When a (1$\bar{1}$0) slab of triclinic Na$_2$ZrGe$_2$O$_7$ (P$\bar{1}$, No. 2) (O termination above O) is calculated with r2SCAN, the E$_{surf}$ is 0.73 J/m². We ran r2SCAN on tetragonal TaAu$_5$ (P4/mmm, No. 123) and found that its λ$_{dip}$ (reflectance) is 480 nm and its minimum reflectance of the dip is 46 %. We ran r2SCAN on rhombohedral AgAsS$_2$ (R$\bar{3}$, No. 148) and found that its mean force-constant self-term for Ag is 34 N/m, its mean force-constant self-term for As is 172 N/m and its mean force-constant self-term for S is 119 N/m. When Pd12Al3Bi (P4/mmm) is calculated with r2SCAN, the number of electrons in occupied 6p states per Bi atom is 2.9 and the normalized first moment of the occupied Bi 6p projected density of states about E$_F$ is -4.64 eV.